DFT results

[r2SCAN+U] FeO8Rh3Zn2 (R-3m, rhombohedral): molar heat capacity at constant volume at 50 K = 29 J/(mol K), molar heat capacity at constant volume at 100 K = 92 J/(mol K), molar heat capacity at constant volume at 200 K = 199 J/(mol K), molar heat capacity at constant volume at 298 K = 260 J/(mol K), molar heat capacity at constant volume at 600 K = 322 J/(mol K), molar heat capacity at constant volume at 1000 K = 339 J/(mol K)
[r2SCAN meta-GGA] lithium borocarbide (LiBC) (P6_3/mmc, hexagonal): molar heat capacity at constant volume at 50 K = 0.6 J/(mol K), molar heat capacity at constant volume at 100 K = 6.3 J/(mol K), molar heat capacity at constant volume at 200 K = 25.2 J/(mol K), molar heat capacity at constant volume at 298 K = 39.0 J/(mol K), molar heat capacity at constant volume at 600 K = 60.6 J/(mol K), molar heat capacity at constant volume at 1000 K = 69.0 J/(mol K)
[r2SCAN meta-GGA] AuRb3Si4 (Pmmn, orthorhombic): molar heat capacity at constant volume at 50 K = 92.0 J/(mol K), molar heat capacity at constant volume at 100 K = 134.4 J/(mol K), molar heat capacity at constant volume at 200 K = 172.0 J/(mol K), molar heat capacity at constant volume at 298 K = 184.8 J/(mol K), molar heat capacity at constant volume at 600 K = 195.2 J/(mol K), molar heat capacity at constant volume at 1000 K = 198.4 J/(mol K)
[r2SCAN+rVV10] In2Se2S (I41md): molar heat capacity at constant volume at 50 K = 50.5 J/(mol K), molar heat capacity at constant volume at 100 K = 85.0 J/(mol K), molar heat capacity at constant volume at 200 K = 110.5 J/(mol K), molar heat capacity at constant volume at 298 K = 117.5 J/(mol K), molar heat capacity at constant volume at 600 K = 123.0 J/(mol K), molar heat capacity at constant volume at 1000 K = 124.0 J/(mol K)
[r2SCAN meta-GGA] Cs2WO4 (Pnma): molar heat capacity at constant volume at 50 K = 75.6 J/(mol K), molar heat capacity at constant volume at 100 K = 102.2 J/(mol K), molar heat capacity at constant volume at 200 K = 128.1 J/(mol K), molar heat capacity at constant volume at 298 K = 142.8 J/(mol K), molar heat capacity at constant volume at 600 K = 162.4 J/(mol K), molar heat capacity at constant volume at 1000 K = 170.1 J/(mol K)
[r2SCAN+rVV10] antifluorite dipotassium telluride (K2Te): molar heat capacity at constant volume at 50 K = 42.9 J/(mol K), molar heat capacity at constant volume at 100 K = 63.9 J/(mol K), molar heat capacity at constant volume at 200 K = 71.7 J/(mol K), molar heat capacity at constant volume at 298 K = 73.5 J/(mol K), molar heat capacity at constant volume at 600 K = 74.4 J/(mol K), molar heat capacity at constant volume at 1000 K = 74.7 J/(mol K)
[r2SCAN meta-GGA] Cs2Li14Pb3O14 (Immm): molar heat capacity at constant volume at 50 K = 89 J/(mol K), molar heat capacity at constant volume at 100 K = 228 J/(mol K), molar heat capacity at constant volume at 200 K = 488 J/(mol K), molar heat capacity at constant volume at 298 K = 630 J/(mol K), molar heat capacity at constant volume at 600 K = 766 J/(mol K), molar heat capacity at constant volume at 1000 K = 802 J/(mol K)
[r2SCAN meta-GGA] As4Ca3Si2 (C2/c, monoclinic): molar heat capacity at constant volume at 50 K = 57.6 J/(mol K), molar heat capacity at constant volume at 100 K = 131.4 J/(mol K), molar heat capacity at constant volume at 200 K = 187.2 J/(mol K), molar heat capacity at constant volume at 298 K = 205.2 J/(mol K), molar heat capacity at constant volume at 600 K = 219.6 J/(mol K), molar heat capacity at constant volume at 1000 K = 222.3 J/(mol K)
[r2SCAN meta-GGA] θ-TaN (P-6m2): molar heat capacity at constant volume at 50 K = 3.4 J/(mol K), molar heat capacity at constant volume at 100 K = 13.6 J/(mol K), molar heat capacity at constant volume at 200 K = 28.4 J/(mol K), molar heat capacity at constant volume at 298 K = 37.0 J/(mol K), molar heat capacity at constant volume at 600 K = 46.0 J/(mol K), molar heat capacity at constant volume at 1000 K = 48.4 J/(mol K) [experiment: TaN (hexagonal): heat capacity = 40.6 J/(mol K) (298 K)]
[r2SCAN+rVV10] CuSe2Br (P21/c): molar heat capacity at constant volume at 50 K = 42.0 J/(mol K), molar heat capacity at constant volume at 100 K = 72.4 J/(mol K), molar heat capacity at constant volume at 200 K = 91.2 J/(mol K), molar heat capacity at constant volume at 298 K = 95.6 J/(mol K), molar heat capacity at constant volume at 600 K = 98.8 J/(mol K), molar heat capacity at constant volume at 1000 K = 99.2 J/(mol K)
[r2SCAN meta-GGA] MgO6TeTi (P-31c, trigonal): molar heat capacity at constant volume at 50 K = 16.2 J/(mol K), molar heat capacity at constant volume at 100 K = 53.1 J/(mol K), molar heat capacity at constant volume at 200 K = 120.6 J/(mol K), molar heat capacity at constant volume at 298 K = 161.1 J/(mol K), molar heat capacity at constant volume at 600 K = 204.3 J/(mol K), molar heat capacity at constant volume at 1000 K = 216.9 J/(mol K)
[r2SCAN+U] nickel tantalate (NiTa2O6) (P321, trigonal): molar heat capacity at constant volume at 50 K = 20.7 J/(mol K), molar heat capacity at constant volume at 100 K = 63.0 J/(mol K), molar heat capacity at constant volume at 200 K = 131.4 J/(mol K), molar heat capacity at constant volume at 298 K = 168.3 J/(mol K), molar heat capacity at constant volume at 600 K = 207.0 J/(mol K), molar heat capacity at constant volume at 1000 K = 217.8 J/(mol K)
[r2SCAN+rVV10] GaPSSe3 (P1, triclinic): molar heat capacity at constant volume at 50 K = 46.8 J/(mol K), molar heat capacity at constant volume at 100 K = 85.2 J/(mol K), molar heat capacity at constant volume at 200 K = 121.2 J/(mol K), molar heat capacity at constant volume at 298 K = 134.4 J/(mol K), molar heat capacity at constant volume at 600 K = 145.2 J/(mol K), molar heat capacity at constant volume at 1000 K = 148.2 J/(mol K)
[r2SCAN meta-GGA] CaCu2Sn2 (C2/m, monoclinic): molar heat capacity at constant volume at 50 K = 49.0 J/(mol K), molar heat capacity at constant volume at 100 K = 92.5 J/(mol K), molar heat capacity at constant volume at 200 K = 115.0 J/(mol K), molar heat capacity at constant volume at 298 K = 120.0 J/(mol K), molar heat capacity at constant volume at 600 K = 123.5 J/(mol K), molar heat capacity at constant volume at 1000 K = 124.5 J/(mol K)
[r2SCAN meta-GGA] FSTb (P4/nmm, tetragonal): molar heat capacity at constant volume at 50 K = 13.5 J/(mol K), molar heat capacity at constant volume at 100 K = 36.6 J/(mol K), molar heat capacity at constant volume at 200 K = 60.0 J/(mol K), molar heat capacity at constant volume at 298 K = 67.5 J/(mol K), molar heat capacity at constant volume at 600 K = 72.9 J/(mol K), molar heat capacity at constant volume at 1000 K = 74.1 J/(mol K)
[r2SCAN meta-GGA] AlS7VY3 (P6_3, hexagonal): molar heat capacity at constant volume at 50 K = 55 J/(mol K), molar heat capacity at constant volume at 100 K = 148 J/(mol K), molar heat capacity at constant volume at 200 K = 238 J/(mol K), molar heat capacity at constant volume at 298 K = 268 J/(mol K), molar heat capacity at constant volume at 600 K = 290 J/(mol K), molar heat capacity at constant volume at 1000 K = 296 J/(mol K)
[r2SCAN+rVV10] H4I2MgS2 (Cmm2, orthorhombic): molar heat capacity at constant volume at 50 K = 65.7 J/(mol K), molar heat capacity at constant volume at 100 K = 108.0 J/(mol K), molar heat capacity at constant volume at 200 K = 144.9 J/(mol K), molar heat capacity at constant volume at 298 K = 160.2 J/(mol K), molar heat capacity at constant volume at 600 K = 181.8 J/(mol K), molar heat capacity at constant volume at 1000 K = 198.0 J/(mol K)
[r2SCAN+rVV10] Ge2SbSe3 (P2_1/m, monoclinic): molar heat capacity at constant volume at 50 K = 65.4 J/(mol K), molar heat capacity at constant volume at 100 K = 111.0 J/(mol K), molar heat capacity at constant volume at 200 K = 137.4 J/(mol K), molar heat capacity at constant volume at 298 K = 144.0 J/(mol K), molar heat capacity at constant volume at 600 K = 148.2 J/(mol K), molar heat capacity at constant volume at 1000 K = 149.4 J/(mol K)
[r2SCAN meta-GGA] HfCoAs (F-43m): molar heat capacity at constant volume at 50 K = 14.7 J/(mol K), molar heat capacity at constant volume at 100 K = 42.0 J/(mol K), molar heat capacity at constant volume at 200 K = 63.6 J/(mol K), molar heat capacity at constant volume at 298 K = 69.3 J/(mol K), molar heat capacity at constant volume at 600 K = 73.5 J/(mol K), molar heat capacity at constant volume at 1000 K = 74.4 J/(mol K)
[r2SCAN+rVV10] F18InSb3 (P-3c1, trigonal): molar heat capacity at constant volume at 50 K = 108 J/(mol K), molar heat capacity at constant volume at 100 K = 231 J/(mol K), molar heat capacity at constant volume at 200 K = 372 J/(mol K), molar heat capacity at constant volume at 298 K = 442 J/(mol K), molar heat capacity at constant volume at 600 K = 515 J/(mol K), molar heat capacity at constant volume at 1000 K = 537 J/(mol K)
[r2SCAN meta-GGA] N3Zr4 (C2/m, monoclinic): molar heat capacity at constant volume at 50 K = 17.5 J/(mol K), molar heat capacity at constant volume at 100 K = 60.2 J/(mol K), molar heat capacity at constant volume at 200 K = 114.8 J/(mol K), molar heat capacity at constant volume at 298 K = 140.7 J/(mol K), molar heat capacity at constant volume at 600 K = 164.5 J/(mol K), molar heat capacity at constant volume at 1000 K = 170.8 J/(mol K)
[r2SCAN+rVV10] Ba2GaTe5Y (Cmc2_1, orthorhombic): molar heat capacity at constant volume at 50 K = 122.4 J/(mol K), molar heat capacity at constant volume at 100 K = 185.4 J/(mol K), molar heat capacity at constant volume at 200 K = 213.3 J/(mol K), molar heat capacity at constant volume at 298 K = 219.6 J/(mol K), molar heat capacity at constant volume at 600 K = 223.2 J/(mol K), molar heat capacity at constant volume at 1000 K = 224.1 J/(mol K)
[r2SCAN meta-GGA] MgO4Sc2 (Fd-3m, cubic): molar heat capacity at constant volume at 50 K = 7.7 J/(mol K), molar heat capacity at constant volume at 100 K = 37.1 J/(mol K), molar heat capacity at constant volume at 200 K = 98.7 J/(mol K), molar heat capacity at constant volume at 298 K = 131.6 J/(mol K), molar heat capacity at constant volume at 600 K = 161.7 J/(mol K), molar heat capacity at constant volume at 1000 K = 170.1 J/(mol K)
[r2SCAN+rVV10] Hg4S3Se (Pmn2_1, orthorhombic): molar heat capacity at constant volume at 50 K = 93.6 J/(mol K), molar heat capacity at constant volume at 100 K = 140.0 J/(mol K), molar heat capacity at constant volume at 200 K = 178.4 J/(mol K), molar heat capacity at constant volume at 298 K = 189.6 J/(mol K), molar heat capacity at constant volume at 600 K = 196.8 J/(mol K), molar heat capacity at constant volume at 1000 K = 198.4 J/(mol K)